| crystal | symmetry | functional | result |
|---|---|---|---|
| CsAgCl4 | C2/c | r²SCAN+rVV10 | cell volume V (Z = 4) 701.0 Å³ |
| wolframite InTaO4 | - | WC | cell volume V (Z = 2) 146.3 Å³; volume per atom 12.19 Å³ |